With DFT-HSE06, we obtain for Ti on Ta's site in AgTaO3 (space group R-3c) a (−2/−1) CTL above the VBM of 3.17 eV and a (−2/−1) CTL below the CBM of 0.20 eV.
Calculations on a C-for-N substitution (C(N)) in w-aluminum nitride with DFT-HSE06 (remark: C_N(+5) may not be converged; C_N(+4) may not be converged) yield a (+4/+5) CTL above the VBM of 0.11 eV and a (+4/+5) CTL below the CBM of 5.49 eV.
Calculations on a vacancy on the N sublattice (V(N)) in antiperovskite Mg3BiN with r²SCAN with HSE06 band edges (remark: further charges may be stable) yield a (+1/+2) CTL above the VBM of 0.12 eV, a (+1/+2) CTL below the CBM of 1.14 eV, a (0/+1) CTL above the VBM of 1.26 eV and a (0/+1) CTL below the CBM of 0.00 eV.
Calculations on F on O's site in AgZnPO4 (space group P21/c) (site 4e at 0.07 0.12 0.19) with DFT-HSE06 yield a (−1/+1) CTL above the VBM of 3.11 eV and a (−1/+1) CTL below the CBM of 0.49 eV.
Calculations on Ga on Hf's site next to Ga on Hf's site in HfZrO4 (space group Pc) (an ordered alloy) with DFT-HSE06 (remark: the host may rearrange around Ga_Hf–Ga_Hf(0)) yield a (−2/0) CTL above the VBM of 1.67 eV and a (−2/0) CTL below the CBM of 3.91 eV.
Calculations on a defect pair of a F-for-O substitution and a vacancy on the O sublattice (F(O)–V(O)) in cubic scandium oxide with DFT-HSE06 yield a (−1/0) CTL above the VBM of 5.44 eV, a (−1/0) CTL below the CBM of 0.26 eV, a (−3/−1) CTL above the VBM of 5.66 eV and a (−3/−1) CTL below the CBM of 0.03 eV.
With DFT-HSE06, we obtain for a Mg-for-Al substitution (Mg(Al)) in AgHg2AlS4 (space group I-42m) (remark: further charges may be stable) a (−1/+1) CTL above the VBM of 0.35 eV and a (−1/+1) CTL below the CBM of 1.22 eV.
With DFT-HSE06, we obtain for a vacancy on the As sublattice (V(As)) in Sr3Al2As4 (space group C2/c) (Wyckoff site 8f, x = 0.16, y = 0.08, z = 0.57) (remark: further charges may be stable) a (−1/0) CTL above the VBM of 1.33 eV and a (−1/0) CTL below the CBM of 0.45 eV.
With r²SCAN with HSE06 band edges, we obtain for interstitial N (N(i)) in Zn2GaPN4 (space group I-4) a (0/+1) CTL above the VBM of 1.91 eV, a (0/+1) CTL below the CBM of 1.97 eV, a (−1/0) CTL above the VBM of 2.75 eV and a (−1/0) CTL below the CBM of 1.13 eV.
With DFT-HSE06, we obtain for a Mn-for-Be substitution (Mn(Be)) in SrBe2N2 (space group I4/mcm) a (+1/+2) CTL above the VBM of 0.77 eV, a (+1/+2) CTL below the CBM of 2.30 eV, a (0/+1) CTL above the VBM of 1.67 eV, a (0/+1) CTL below the CBM of 1.40 eV, a (−1/0) CTL above the VBM of 2.83 eV and a (−1/0) CTL below the CBM of 0.24 eV.
Calculations on interstitial vanadium in Ta9VO25 (space group I-4) with r²SCAN with HSE06 band edges (remark: further charges may be stable) yield a (+1/+2) CTL above the VBM of 3.83 eV and a (+1/+2) CTL below the CBM of 0.22 eV.
Calculations on a Fe-for-Nb substitution (Fe(Nb)) in Nb2MoO8 (space group P1) (crystallographic site 1a located at 0.37, 0.13, 0.26) with DD-RSH-CAM yield a (−2/−1) CTL above the VBM of 2.02 eV and a (−2/−1) CTL below the CBM of 2.34 eV.
Calculations on Cl on O's site in Lu2SiO5 (space group P21/c) (site 4e at 0.29 0.06 0.3) with DFT-HSE06 yield a (−1/+1) CTL above the VBM of 4.98 eV and a (−1/+1) CTL below the CBM of 1.37 eV.
Calculations on a Sr-for-Si substitution (Sr(Si)) in 3C-silicon carbide with r²SCAN with HSE06 band edges yield a (+1/+2) CTL above the VBM of 0.65 eV, a (0/+1) CTL above the VBM of 1.18 eV, a (0/+1) CTL below the CBM of 1.05 eV, a (−1/0) CTL above the VBM of 1.69 eV and a (−1/0) CTL below the CBM of 0.54 eV.
Calculations on a Cl-for-O substitution (Cl(O)) in Y2Mo4O15 (space group P2_1/c) (4e (0.28, 0.65, 0.08)) with r²SCAN with HSE06 band edges (remark: further charges may be stable) yield a (0/+1) CTL above the VBM of 3.52 eV and a (0/+1) CTL below the CBM of 1.28 eV.
Calculations on a Zr-for-Sc substitution (Zr(Sc)) in SrSc2F8 (space group C2/m) with r²SCAN with HSE06 band edges (remark: further charges may be stable) yield a (0/+1) CTL above the VBM of 6.86 eV and a (0/+1) CTL below the CBM of 1.25 eV.
Calculations on a defect pair of a C-for-O substitution and a Lu-for-Hf substitution (C(O)–Lu(Hf)) in baddeleyite-type hafnium oxide with PBE0 (remark: the host may rearrange around C_O–Lu_Hf(+5); C_O–Lu_Hf(+5) may not be converged) yield a (+3/+5) CTL above the VBM of 2.65 eV.
With DFT-HSE06, we obtain for a Zn-for-Si substitution (Zn(Si)) in glassy Si42.86N57.14 (average over sites) (remark: this method failed its lab check in oxides; a learned potential made the glass; the carrier often lies away from the defect) a (−1/0) CTL above the VBM of 0.87 eV, a (−1/0) CTL below the CBM of 3.34 eV, a (−2/0) CTL above the VBM of 0.97 eV and a (−2/0) CTL below the CBM of 3.24 eV.
With DFT-HSE06, we obtain for a vacancy on the Ir sublattice (V(Ir)) in Ba3Ir(CN)3 (space group P6_3/m) a (+2/+3) CTL above the VBM of 0.00 eV, a (+2/+3) CTL below the CBM of 1.13 eV, a (+1/+2) CTL above the VBM of 0.34 eV and a (+1/+2) CTL below the CBM of 0.79 eV.
Calculations on a vacancy on the O sublattice (V(O)) in double perovskite Sr2CaWO6 (space group P2_1/c) (4e (0.27, 0.73, 0.45)) with DD-RSH-CAM (remark: further charges may be stable) yield a (+1/+2) CTL above the VBM of 4.63 eV, a (+1/+2) CTL below the CBM of 1.37 eV and a (0/+1) CTL above the VBM of 5.10 eV.
Calculations on interstitial H in orthorhombic Ba2SiO4 (space group Pnma) with DD-RSH-CAM yield a (−1/+1) CTL above the VBM of 5.60 eV and a (−1/+1) CTL below the CBM of 2.61 eV.
With DFT-HSE06, we obtain for a vacancy on the S sublattice (V(S)) in ordered ZrSe0.5S1.5 (space group C2/m) (4i Wyckoff site with reduced coordinates (0.37, 0, 0.05)) (remark: further charges may be stable) a (+1/+2) CTL above the VBM of 1.29 eV, a (+1/+2) CTL below the CBM of 0.05 eV, a (0/+1) CTL above the VBM of 1.33 eV and a (0/+1) CTL below the CBM of 0.01 eV.
With r²SCAN with HSE06 band edges, we obtain for a vanadium-for-Li substitution in Li4WO5 (space group P-1) (2i Wyckoff site with reduced coordinates (0.07, 0.19, 0.7)) (remark: further charges may be stable) a (−1/+1) CTL above the VBM of 4.08 eV, a (−1/+1) CTL below the CBM of 0.98 eV, a (−2/−1) CTL above the VBM of 4.58 eV, a (−2/−1) CTL below the CBM of 0.48 eV, a (−3/−2) CTL above the VBM of 4.83 eV and a (−3/−2) CTL below the CBM of 0.23 eV.
With r²SCAN+rVV10 with HSE06 band edges, we obtain for Cd vacancy in AgCdAlTe3 (space group Cm) (remark: further charges may be stable) a (−2/−1) CTL above the VBM of 0.43 eV and a (−2/−1) CTL below the CBM of 0.90 eV.
With r²SCAN with HSE06 band edges, we obtain for a Ni-for-Mg substitution (Ni(Mg)) in BaMg3(CO3)4 (space group R32) (remark: further charges may be stable) a (−1/0) CTL above the VBM of 4.95 eV, a (−1/0) CTL below the CBM of 1.86 eV, a (−2/−1) CTL above the VBM of 5.69 eV, a (−2/−1) CTL below the CBM of 1.12 eV, a (−4/−2) CTL above the VBM of 6.17 eV and a (−4/−2) CTL below the CBM of 0.65 eV.
With r²SCAN with HSE06 band edges, we obtain for a La antisite on the Pt site (La(Pt)) in La2MgPtO6 (space group P2_1/c) (remark: further charges may be stable) a (−1/0) CTL above the VBM of 0.60 eV and a (−1/0) CTL below the CBM of 3.30 eV.
Calculations on O vacancy in AgTeO3 (space group P21/m) (site 4f at 0.26 0.06 0.72) with DFT-HSE06 yield a (−2/0) CTL above the VBM of 1.80 eV and a (−2/0) CTL below the CBM of 0.89 eV.
Calculations on interstitial H (H(i)) in RbLuO2 (space group R-3m) with r²SCAN with HSE06 band edges yield a (−1/+1) CTL above the VBM of 3.45 eV and a (−1/+1) CTL below the CBM of 1.57 eV.
With r²SCAN+rVV10 with HSE06 band edges, we obtain for a vacancy on the F sublattice (V(F)) in BaAgTeF (space group P4/nmm) a (0/+1) CTL above the VBM of 1.49 eV and a (0/+1) CTL below the CBM of 1.03 eV.
With DFT-HSE06, we obtain for Rb on Pt's site in Rb2Pt3S4 (space group Fmmm) (site 8e at 0.25 0.25 0) (remark: further charges may be stable) a (−1/0) CTL above the VBM of 0.43 eV and a (−1/0) CTL below the CBM of 1.93 eV.
Calculations on Cl on O's site in delafossite AgAlO2 (space group R-3m) with DFT-HSE06 (remark: further charges may be stable) yield a (0/+1) CTL above the VBM of 2.73 eV and a (0/+1) CTL below the CBM of 0.07 eV.
Calculations on a vacancy on the F sublattice (V(F)) in AgMgGaF6 (space group P-31c) with r²SCAN with HSE06 band edges yield a (−1/+1) CTL above the VBM of 2.84 eV and a (−1/+1) CTL below the CBM of 1.72 eV.